AgCeF6Rb (P312); r²SCAN shifted to the HSE06 gap; refractive index at 589 nm (across c) 1.56; refractive index at 589 nm (along c) 1.47
FMnO4P (P2_1/c); r²SCAN+U shifted to the HSE06 gap; refractive index at 589 nm (along c) 2.17; refractive index at 589 nm (along b) 2.22; refractive index at 589 nm (perpendicular to the bc plane) 2.30
I6O18Rb2Ti (R-3); r²SCAN shifted to the HSE06 gap; refractive index at 589 nm (across c) 2.06; refractive index at 589 nm (along c) 2.11
Cl4HgTl4 (I4/m); r²SCAN shifted to the HSE06 gap + SOC; refractive index at 589 nm (across c) 2.58; refractive index at 589 nm (along c) 2.25
Cu3Te3Y (R-3); r²SCAN shifted to the HSE06 gap; refractive index at 589 nm (across c) 4.35; refractive index at 589 nm (along c) 4.41
Sr3As2 (strontium arsenide) (I-42d); r²SCAN+rVV10 shifted to the HSE06 gap; refractive index at 589 nm (across c) 3.13; refractive index at 589 nm (along c) 3.04
BaP2 (Pc); r²SCAN+rVV10 shifted to the HSE06 gap; refractive index at 589 nm (nearly perpendicular to the bc plane) 3.34; refractive index at 589 nm (along b) 3.76; refractive index at 589 nm (at 4° from c) 3.81
Br2N3S2V (P-1); r²SCAN+rVV10 shifted to the HSE06 gap; refractive index at 589 nm (at 46° from b) 2.33; refractive index at 589 nm (at 48° from c) 2.61; refractive index at 589 nm (at 52° from b) 2.98
KGaSe2 (C2/c); r²SCAN+rVV10 shifted to the HSE06 gap; refractive index at 589 nm (perpendicular to the ab plane) 2.29; refractive index at 589 nm (along b) 2.35; refractive index at 589 nm (along a) 2.35
Ag3P2Rb3 (R-3m); r²SCAN+rVV10 shifted to the HSE06 gap; refractive index at 589 nm (across c) 3.39; refractive index at 589 nm (along c) 2.87
O6OsSr2Tl (P1); r²SCAN shifted to the HSE06 gap; refractive index at 589 nm (at 42° from c) 2.65; refractive index at 589 nm (at 9° from a) 3.09; refractive index at 589 nm (at 44° from b) 3.14
PbICl (Pnma); r²SCAN shifted to the HSE06 gap + SOC; refractive index at 589 nm (along a) 2.95; refractive index at 589 nm (along b) 3.05; refractive index at 589 nm (along c) 2.89
KAsBrF3 (P-1); r²SCAN shifted to the HSE06 gap; refractive index at 589 nm (at 50° from a) 1.62; refractive index at 589 nm (at 27° from c) 1.80; refractive index at 589 nm (at 28° from b) 1.83
O8Pu3 (Cmcm); r²SCAN shifted to the HSE06 gap; refractive index at 589 nm (along a) 2.25; refractive index at 589 nm (along b) 3.83; refractive index at 589 nm (along c) 2.91
Co3F8K2 (C2/m); r²SCAN+U shifted to the HSE06 gap; refractive index at 589 nm (nearly perpendicular to the bc plane) 1.44; refractive index at 589 nm (at 7° from c) 1.45; refractive index at 589 nm (along b) 1.46
BrCl2MnNa (Cmcm); r²SCAN+U shifted to the HSE06 gap; refractive index at 589 nm (along a) 1.82; refractive index at 589 nm (along b) 1.81; refractive index at 589 nm (along c) 1.85
CuS6Br2 (P-1); r²SCAN+rVV10 shifted to the HSE06 gap; refractive index at 589 nm (at 8° from a) 2.24; refractive index at 589 nm (at 17° from b) 2.60; refractive index at 589 nm (at 41° from c) 3.00
Li4NiO6Ti (C2); r²SCAN+U shifted to the HSE06 gap; refractive index at 589 nm (perpendicular to the ab plane) 2.32; refractive index at 589 nm (along b) 2.54; refractive index at 589 nm (along a) 2.55
MnNa2O2 (C2/c); r²SCAN+U shifted to the HSE06 gap; refractive index at 589 nm (nearly perpendicular to the bc plane) 1.86; refractive index at 589 nm (along b) 1.87; refractive index at 589 nm (at 8° from c) 1.87
Bi6MgO15P2 (C2); r²SCAN shifted to the HSE06 gap; refractive index at 589 nm (nearly perpendicular to the bc plane) 2.11; refractive index at 589 nm (along b) 2.16; refractive index at 589 nm (at 3° from c) 2.16
Zn3MnO4 (Pmn21); r²SCAN+U shifted to the HSE06 gap; refractive index at 589 nm (along a) 2.03; refractive index at 589 nm (along b) 2.05; refractive index at 589 nm (along c) 2.14
BaZrS3 (barium zirconium sulfide) (C2/m); r²SCAN+rVV10 shifted to the HSE06 gap; refractive index at 589 nm (perpendicular to the ab plane) 2.73; refractive index at 589 nm (along b) 2.51; refractive index at 589 nm (along a) 2.62
C12H32Au2Cl8N2O6 (P-1); r²SCAN+rVV10 shifted to the HSE06 gap; refractive index at 589 nm (at 19° from a) 1.61; refractive index at 589 nm (at 4° from b) 1.85; refractive index at 589 nm (at 31° from c) 1.87
Cs3Na(O2)4 (I-42m); r²SCAN shifted to the HSE06 gap; refractive index at 589 nm (across c) 1.57; refractive index at 589 nm (along c) 1.60